First-principles data

crystal & space group & system & theory & Seebeck coefficient at 600 K (doping 1e+18 per cm³) [μV/K] & Seebeck coefficient at 600 K (doping 1e+19 per cm³) [μV/K] & Seebeck coefficient at 600 K (doping 1e+20 per cm³) [μV/K] & Seebeck coefficient at 600 K (doping 1e+21 per cm³) [μV/K] \\
\hline
chromium diphosphide & C2/m, No. 12 & conduction electrons & HSE06 + spin-orbit coupling & 25 & 25 & 25 & 8 \\